First-principles data

Formula & Symmetry & Case & Theory & Remark & Result \\
\hline
tetragonal CaNbIr2Al & I-4m2, #119 & Ge(Al), 1/5 substitution & OFR2 & - & density of states within about 0.4 eV of the Fermi energy 0.727 states/eV per atom \\
monoclinic NbS2 & C2/m, #12 & - & rVV10 & - & density of states within about 0.4 eV of the Fermi energy 0.556 states/eV per atom; max. Γ phonon freq. (computed cell) 376.5 cm-1 \\
rhombohedral Ag3Cu2 & R-3m, #166 & - & r2SCAN+rVV10 & - & density of states within about 0.4 eV of the Fermi energy 0.271 states/eV per atom \\
tetragonal Ir3Cu & P4/mmm, #123 & Ir(Cu)^{0}, supercell size: 32 atoms & r2SCAN+SOC & - & density of states within about 0.4 eV of the Fermi energy 0.838 states/eV per atom \\
V6Mo3Ti2Cr & Immm & - & LDA & - & density of states within about 0.4 eV of the Fermi energy 1.361 states/eV per atom \\
tetragonal TiMo5Pt2 & P-4m2, #115 & H(i)^{0}, supercell size: 32 atoms & optB88-vdW & - & density of states within about 0.4 eV of the Fermi energy 0.988 states/eV per atom \\
trigonal Hf2ZrS4Te2 & P3m1, #156 & Hf(Zr)^{0}, supercell size: 36 atoms & HSE06+D3(BJ) & - & density of states within about 0.4 eV of the Fermi energy 0.148 states/eV per atom \\
rhombohedral NaCa3Ta4N8 & R-3m, #166 & uniaxially strained by +1.5% along [11-20] & v2-sregTM & - & density of states within about 0.4 eV of the Fermi energy 0.311 states/eV per atom \\
Ta2Pd9Au & P4/mmm & neutral Pd-on-Ta antisite, 24-atom cell & r2SCAN & - & density of states within about 0.4 eV of the Fermi energy 0.639 states/eV per atom \\
Ta3VWCr & Imm2 & - & PBEsol & - & density of states within about 0.4 eV of the Fermi energy 1.067 states/eV per atom; max. Γ phonon freq. (computed cell) 260.0 cm-1; alloy formation enthalpy from the P4/mmm parent compounds Ta4WCr and V4WCr 35.23 meV/atom \\
monoclinic In4HgTe3 & P2/c, #13 & Bi(Te) (site 2 of 3), 1/12 substitution & HSE06 & - & density of states within about 0.4 eV of the Fermi energy 0.323 states/eV per atom \\
tetragonal Y4InSe3 & I4/mmm, #139 & S(Se) (site 2 of 2), 1/15 substitution & r2SCAN+SOC & - & density of states within about 0.4 eV of the Fermi energy 0.298 states/eV per atom \\
Ag12Zn3Ga & P4/mmm & neutral Ag vacancy (site 3 of 5), 32-atom cell & PBEsol & - & density of states within about 0.4 eV of the Fermi energy 0.274 states/eV per atom \\
Ba3Fe2PbO9 & P-3m1 & - & HLE17 & not the ground state & density of states within about 0.4 eV of the Fermi energy 0.299 states/eV per atom; degree of spin polarisation around EF -5.25 %; maximum local spin moment 3.500 Bohr magnetons \\
tetragonal PdNiGa & P4/nmm, #129 & Ag(Pd), 1/8 substitution & AM05 & - & density of states within about 0.4 eV of the Fermi energy 0.638 states/eV per atom \\
Hf4GaSnN2 & P-6m2 & Nb substituting for Hf (site 2 of 2), 1 in 16 & PBEsol & - & density of states within about 0.4 eV of the Fermi energy 0.369 states/eV per atom \\
Hf3Co8Au & R3m & - & PBEsol & - & density of states within about 0.4 eV of the Fermi energy 1.302 states/eV per atom; degree of spin polarisation around EF -39.69 %; maximum local spin moment 0.919 Bohr magnetons \\
beta-MoGe2 & - & Zn(Ge), 1/18 substitution & r2SCAN+rVV10 & doubtful: the average over energy may be far from the value at the Fermi level itself, and can even change the other way & density of states within about 0.4 eV of the Fermi energy 0.292 states/eV per atom \\
monoclinic YCoNi3Sn6 & Cm, #8 & -3% equibiaxial strain in (001) & PBEsol & - & density of states within about 0.4 eV of the Fermi energy 0.555 states/eV per atom; elastic strain energy 11.29 meV/atom; mean in-plane stress σ∥ (positive = tensile) -3.191 GPa \\
tetragonal CaScGa & P4/nmm, #129 & Ge(Ga), 1/8 substitution & r2SCAN & doubtful: the average over energy may be far from the value at the Fermi level itself, and can even change the other way & density of states within about 0.4 eV of the Fermi energy 0.497 states/eV per atom \\
tetragonal PdNi3Ge2 & P4mm, #99 & - & LDA & - & density of states within about 0.4 eV of the Fermi energy 0.281 states/eV per atom \\
Co4Pt2Al3Ga3 & Pmmm & 2 + 2 superlattice & r2SCAN & - & density of states within about 0.4 eV of the Fermi energy 0.366 states/eV per atom \\
tetragonal Pt9In2Bi & P4/mmm, #123 & Sb(Bi), 1/4 substitution & HSE06 & - & density of states within about 0.4 eV of the Fermi energy 0.380 states/eV per atom \\
rhombohedral PtTe & R-3m, #166 & - & rMGGAC & - & density of states within about 0.4 eV of the Fermi energy 0.425 states/eV per atom \\
cubic CuRh2S4 & Fd-3m, #227 & lattice parameters set to CuRh2Se4 values & PBEsol & - & density of states within about 0.4 eV of the Fermi energy 0.635 states/eV per atom \\
cubic BaPbW2O6 & Fm-3m, #225 & - & AM05 & - & density of states within about 0.4 eV of the Fermi energy 0.371 states/eV per atom; max. Γ phonon freq. (computed cell) 713.5 cm-1 \\
Y3ScGa2Se6 & Cm & +1.6% biaxial strain in the (100) plane, other dimensions held & PBEsol & - & density of states within about 0.4 eV of the Fermi energy 0.484 states/eV per atom; elastic strain energy 4.671 meV/atom; mean in-plane stress σ∥ (positive = tensile) 1.931 GPa \\
tetragonal Pd8Ag & I4/mmm, #139 & - & BEEF-vdW & - & density of states within about 0.4 eV of the Fermi energy 1.744 states/eV per atom \\
WMo2O8 & P-3m1 & +1.5% biaxial strain in the (0001) plane & HSE06 & - & density of states within about 0.4 eV of the Fermi energy 0.227 states/eV per atom \\
Ti4GeC2P & P-6m2 & neutral C interstitial, 32-atom cell & r2SCAN & - & density of states within about 0.4 eV of the Fermi energy 0.350 states/eV per atom \\
monoclinic HfPtSi & P21/m, #11 & Pt(i)^{0}, supercell size: 36 atoms & r2SCAN & - & density of states within about 0.4 eV of the Fermi energy 0.315 states/eV per atom \\
rhombohedral VO & R-3m, #166 & relaxed from C2/m & HSE06 & - & density of states within about 0.4 eV of the Fermi energy 0.493 states/eV per atom; energy relative to the R-3m phase 1.01 meV/atom \\